Compound; Symmetry; Theory; Calculated min. direct gap [eV]
BaGe7N10; No. 7; DFT-r2SCAN; 3.02